{"formula": "BaOsO3", "sg": "Pm-3m", "case": "no spin", "xc": "r2SCAN", "E_form [eV atom⁻¹]": -1.9}
{"formula": "IrIn₃(111) surface", "sg": "P4₂/mnm", "case": "top layer a half-occupied layer of In, then In", "xc": "r2SCAN", "out-of-plane displacement of outer indium atoms (positive away from the slab centre) [Å]": -0.05}
{"formula": "Ti3MoC4", "sg": "R-3m", "case": "(11-20) surface, 7.6 Å film", "xc": "r2SCAN+rVV10", "N(E) within ~0.2 eV of EF [states/eV per atom]": 0.348}
{"formula": "Cr", "sg": "Im-3m", "xc": "r2SCAN+rVV10", "spin contribution to the Cr magnetic moment [μ_B]": 2.44, "measured": "ordered moment 0.4 μB (bcc, for Cr, approximate value)"}
{"formula": "Ag₂HgSnTe₃S", "sg": "Cm", "case": "valence-band holes", "xc": "HSE06+SOC", "peak thermoelectric power factor per relaxation time at 300 K for a thermopower magnitude of 100 μV/K or more [×10¹⁰ W/(m K² s)]": 4.1, "peak thermoelectric power factor per relaxation time at 600 K for a thermopower magnitude of 100 μV/K or more [×10¹⁰ W/(m K² s)]": 32}
{"formula": "Al2PSb", "sg": "Pmc21", "case": "+0.5% biaxial strain in the (001) plane", "xc": "r2SCAN", "lowest optical phonon frequency at Γ (imaginary shown as negative) [cm^-1]": 58.74, "κl,avg (300 K) [W/m-K]": 31.38, "mean phonon thermal conductivity κph at 300 K, excluding phonon-isotope scattering [W/m-K]": 31.90}
{"formula": "Tl₃Pb₂US₆", "sg": "C2/m", "xc": "r2SCAN+rVV10 shifted to the HSE06 gap", "theoretical absorption onset energy minus bandgap [eV]": 0.37, "E_onset (direct absorption, α = 10/μm) [eV]": 2.88, "α_direct at λ = 589 nm [per μm]": 0.00, "maximum theoretical PV efficiency for a 0.5-micrometer-thick absorber (direct absorption only) [%]": 8.2}
{"formula": "CsRb3Gd4O8", "sg": "R-3m", "xc": "PBEsol", "crystal density [g/cm3]": 6.743, "⟨dNN⟩ [Å]": 2.485, "unit-cell parameter a [Å]": 7.054, "lattice constant c [Å]": 19.65, "mean distance d_avg of the 3 nearest atoms from the O site [Å]": 2.338}